cubic Zr3MnO [Pm-3m], -3% uniaxial strain along [110], other dimensions held by PBEsol+DMFT → largest lasting moment of a d shell in the paramagnet 3.493 μB, largest instantaneous moment of a d shell 3.668 μB
WTiTe4 [Cm] by PBEsol+DMFT → largest lasting moment of a d shell in the paramagnet 0.185 μB, largest instantaneous moment of a d shell 1.622 μB, mass enhancement of the quasiparticles 1.069
tetragonal MnPtCu2 [I4/mmm], Ga on the Cu site, 10% Ga by PBEsol+DMFT → largest lasting moment of a d shell in the paramagnet 3.750 μB, largest instantaneous moment of a d shell 3.868 μB
monoclinic NiS6F2 [C2/m] by PBEsol+DMFT (remark: not the ground state) → largest lasting moment of a d shell in the paramagnet 1.908 μB, largest instantaneous moment of a d shell 1.939 μB
trigonal ScAl2Si2 [P-3m1], Mn on the Sc site, 16.7% Mn by PBEsol+DMFT → largest lasting moment of a d shell in the paramagnet 3.680 μB, largest instantaneous moment of a d shell 3.798 μB
monoclinic VAlO3 [P21/m], (001) surface, 14.0 Å film by PBEsol+DMFT (remark: not the ground state) → largest lasting moment of a d shell in the paramagnet 1.951 μB, largest instantaneous moment of a d shell 2.137 μB
Zr4CoRh [P4/mmm], 1 + 1 superlattice by PBEsol+DMFT → largest lasting moment of a d shell in the paramagnet 0.620 μB, largest instantaneous moment of a d shell 1.542 μB, mass enhancement of the quasiparticles 1.408
monoclinic Mn2Fe2Ge2N [C2/m] by PBEsol+DMFT → largest lasting moment of a d shell in the paramagnet 0.975 μB, largest instantaneous moment of a d shell 2.184 μB, mass enhancement of the quasiparticles 2.341
orthorhombic RhAsO4 [Cmmm], on the lattice of RhSbO4 by PBEsol+DMFT → largest lasting moment of a d shell in the paramagnet 0.042 μB, largest instantaneous moment of a d shell 1.083 μB
trigonal Zr2PdAu3Al2 [P3m1] by PBEsol+DMFT → largest lasting moment of a d shell in the paramagnet 0.021 μB, largest instantaneous moment of a d shell 0.753 μB, mass enhancement of the quasiparticles 1.003
pyrophanite (manganese metatitanate) by PBEsol+DMFT → largest lasting moment of a d shell in the paramagnet 4.805 μB, largest instantaneous moment of a d shell 4.825 μB
orthorhombic Y2Ni8SiGe [Immm] by PBEsol+DMFT → largest lasting moment of a d shell in the paramagnet 0.077 μB, largest instantaneous moment of a d shell 1.008 μB, mass enhancement of the quasiparticles 1.325
tetragonal FePd2Cu [P4/mmm], neutral O interstitial, 32-atom cell by PBEsol+DMFT → largest lasting moment of a d shell in the paramagnet 2.797 μB, largest instantaneous moment of a d shell 2.935 μB
Ca2MoO4 [Cmce], at 8 GPa by PBEsol+DMFT → largest lasting moment of a d shell in the paramagnet 0.666 μB, largest instantaneous moment of a d shell 1.791 μB, mass enhancement of the quasiparticles 1.735
tetragonal CaFe2Si2 [I4/mmm], +2% uniaxial strain along [100], other dimensions held by PBEsol+DMFT → largest lasting moment of a d shell in the paramagnet 1.200 μB, largest instantaneous moment of a d shell 2.039 μB, mass enhancement of the quasiparticles 2.628
MnTe2 [C2/m] by PBEsol+DMFT → largest lasting moment of a d shell in the paramagnet 3.078 μB, largest instantaneous moment of a d shell 3.317 μB